r2SCAN+U gives Y₂W₂O₇ (C2/m) a u_rms(O) along a at 298 K of 0.078 angstrom, a √⟨u_b²⟩ of O at 298 K of 0.076 angstrom and a root-mean-square displacement of oxygen along the c axis at 298 K of 0.076 angstrom.

r2SCAN+U+rVV10 gives LiVCl₄ (P-1) a u_rms(Cl) along a at 298 K of 0.115 angstrom, a √⟨u_b²⟩ of Cl at 298 K of 0.124 angstrom and a root-mean-square displacement of chlorine along the c axis at 298 K of 0.133 angstrom.

r2SCAN+rVV10 gives TlCl₂ (I4₁/a) a root-mean-square displacement of thallium along the c axis at 298 K of 0.199 angstrom, a u_rms,⊥c(Tl, 298 K) of 0.201 angstrom, a root-mean-square displacement of chlorine along the c axis at 298 K of 0.208 angstrom and a u_rms,⊥c(Cl, 298 K) of 0.233 angstrom.

r²SCAN gives wurtz-stannite Cu₂HgSiS₄ a u_rms(Si) along a at 298 K of 0.087 angstrom, a √⟨u_b²⟩ of Si at 298 K of 0.087 angstrom, a root-mean-square displacement of silicon along the c axis at 298 K of 0.084 angstrom, a u_rms(S) along a at 298 K of 0.098 angstrom, a √⟨u_b²⟩ of S at 298 K of 0.099 angstrom and a root-mean-square displacement of sulfur along the c axis at 298 K of 0.093 angstrom.

r2SCAN+rVV10 predicts that AlBS₃ (Cmc2₁) has a u_rms(Al) along a at 298 K of 0.076 angstrom, a √⟨u_b²⟩ of Al at 298 K of 0.099 angstrom, a root-mean-square displacement of aluminum along the c axis at 298 K of 0.079 angstrom, a u_rms(B) along a at 298 K of 0.082 angstrom, a √⟨u_b²⟩ of B at 298 K of 0.097 angstrom and a root-mean-square displacement of boron along the c axis at 298 K of 0.078 angstrom.

r2SCAN+U predicts that MgMn(SeO₄)₂ (I-4m2) has a root-mean-square displacement of magnesium along the c axis at 298 K of 0.102 angstrom, a u_rms,⊥c(Mg, 298 K) of 0.114 angstrom, a root-mean-square displacement of manganese along the c axis at 298 K of 0.082 angstrom, a u_rms,⊥c(Mn, 298 K) of 0.095 angstrom, a root-mean-square displacement of selenium along the c axis at 298 K of 0.070 angstrom and a u_rms,⊥c(Se, 298 K) of 0.085 angstrom.

r²SCAN predicts that Ga₂Ti₇O₆ (C2/m) has a u_rms(Ga) along a at 298 K of 0.060 angstrom, a √⟨u_b²⟩ of Ga at 298 K of 0.078 angstrom, a root-mean-square displacement of gallium along the c axis at 298 K of 0.064 angstrom, a u_rms(Ti) along a at 298 K of 0.062 angstrom, a √⟨u_b²⟩ of Ti at 298 K of 0.062 angstrom and a root-mean-square displacement of titanium along the c axis at 298 K of 0.066 angstrom.

r²SCAN predicts that pyrostilpnite (Ag₃SbS₃) has a u_rms(Ag) along a at 298 K of 0.216 angstrom, a √⟨u_b²⟩ of Ag at 298 K of 0.170 angstrom, a root-mean-square displacement of silver along the c axis at 298 K of 0.195 angstrom, a u_rms(Sb) along a at 298 K of 0.147 angstrom, a √⟨u_b²⟩ of Sb at 298 K of 0.126 angstrom and a root-mean-square displacement of antimony along the c axis at 298 K of 0.129 angstrom.

r2SCAN+U predicts that CuMgCoF6 (C2/c) has a u_rms(Co) along a at 298 K of 0.083 angstrom, a √⟨u_b²⟩ of Co at 298 K of 0.079 angstrom, a root-mean-square displacement of cobalt along the c axis at 298 K of 0.101 angstrom, a u_rms(F) along a at 298 K of 0.105 angstrom, a √⟨u_b²⟩ of F at 298 K of 0.100 angstrom and a root-mean-square displacement of fluorine along the c axis at 298 K of 0.104 angstrom.

r2SCAN+U gives SrCaFe(PO₄)₂ (P-1) a u_rms(Fe) along a at 298 K of 0.090 angstrom, a √⟨u_b²⟩ of Fe at 298 K of 0.096 angstrom, a root-mean-square displacement of iron along the c axis at 298 K of 0.087 angstrom, a u_rms(P) along a at 298 K of 0.077 angstrom, a √⟨u_b²⟩ of P at 298 K of 0.074 angstrom and a root-mean-square displacement of phosphorus along the c axis at 298 K of 0.077 angstrom.

r²SCAN gives Ca₂Al₂SiO₇ (P2₁) a u_rms(Si) along a at 298 K of 0.068 angstrom, a √⟨u_b²⟩ of Si at 298 K of 0.068 angstrom, a root-mean-square displacement of silicon along the c axis at 298 K of 0.070 angstrom, a u_rms(O) along a at 298 K of 0.084 angstrom, a √⟨u_b²⟩ of O at 298 K of 0.099 angstrom and a root-mean-square displacement of oxygen along the c axis at 298 K of 0.099 angstrom.

r²SCAN gives Ba3Rh2MoO9 (P63/mmc) a root-mean-square displacement of oxygen along the c axis at 298 K of 0.087 angstrom and a u_rms,⊥c(O, 298 K) of 0.084 angstrom.